Simulation summary

Formula; Space group; Theory; Result
tetragonal HfNbSnTi; P4mm; r2SCAN meta-GGA; unit cell volume (4 atoms) 78.04 Å³
hexagonal AlAsBN; P-6m2; r²SCAN+rVV10; unit cell volume (Z = 1) 63.12 Å³
PdIrGeSi; Pm; DFT (PBEsol); cell volume (Z = 2) 119.9 Å³
fluorite-type lanthanum dihydride; -; r2SCAN meta-GGA; "unit cell volume 181.9 Å³; number of atoms in the cell 12"
trigonal Cs2SnF6 (cesium hexafluorostannate(IV)); P-3m1; DFT (PBEsol); "unit cell volume 172.4 Å³; number of formula units Z 1"
orthorhombic ordered HgSe0.5Te0.5; Pmn21; Stillinger-Weber (force field); volume of the conventional unit cell (8 atoms) 246.5 Å³
palmierite-type Ba3Nb2O8; R-3m; r2SCAN meta-GGA; unit-cell volume (hexagonal axes, Z = 3) 679.0 Å³
cubic argentous oxide; Pn-3m; r2SCAN meta-GGA; volume of the conventional unit cell (Z = 2) 107.6 Å³
hexagonal BInN2; P-6m2; DFT-LDA; "cell volume 56.91 Å³; number of formula units Z 1"
cubic InPdTi6; Pm-3; mBEEF; "conventional cell volume 133.8 Å³; number of formula units Z 1"
Ga2NAs; R3m; PET-OMat-S (machine-learned potential); "unit cell volume (hexagonal axes) 415.6 Å³; number of atoms in the cell 24"
monoclinic Bi4Ni2Rh; C2/m; r2SCAN meta-GGA; unit cell volume (14 atoms) 310.7 Å³